Computed values

With DFT (r2SCAN), we obtain for tetragonal GaInAs$_2$ [P-4m2, no. 115] a conventional cell volume of 204.3 Å³ and a number of formula units Z of 2.
With DFT (PBEsol), we obtain for hexagonal GaRbPH [P6$_3$mc, no. 186] a conventional cell volume (Z = 2) of 168.0 Å³ and a volume per atom of 21.00 Å³.
With DFT (PBEsol), we obtain for tetragonal ordered PbZr$_{0.5}$Ti$_{0.5}$O$_3$ [P4/mmm, no. 123] a conventional cell volume of 131.2 Å³, a number of atoms in the cell of 10 and a volume per atom of 13.12 Å³.
With r2SCAN+D3, we obtain for cubic elemental silver (Ag) [Fm-3m, no. 225] a conventional cell volume (4 atoms) of 67.48 Å³.
Calculations on hexagonal BiAuSr [P-6m2, no. 187] with MS-PBEl yield a conventional cell volume (3 atoms) of 92.91 Å³ and a volume per atom of 30.97 Å³.
Calculations on monoclinic ordered Ge$_{0.5}$Si$_{0.5}$As [Pm, no. 6] with DFT (r2SCAN) yield a conventional cell volume of 1406 Å³ and a number of atoms in the cell of 32.
With SevenNet-l3i5 (machine-learned potential), we obtain for orthorhombic GaNiW [Cmmm, no. 65] (remark: doubtful: it relaxed to a cell whose proportions differ from the given one's by over 8%) a conventional cell volume of 165.0 Å³ and a number of atoms in the cell of 12.
Calculations on Hf$_2$CSe MAX phase with DFT (LDA) yield a conventional cell volume of 121.0 Å³ and a number of formula units Z of 2.